triclinic La17 O36 Sb1 Sc6 (P1, No. 1) | GGA-PBEsol | net moment per formula unit 0.00 μB
tetragonal Fe16 Sc6 Si7 (I4/mmm, No. 139) | r²SCAN | net moment per formula unit 0.00 μB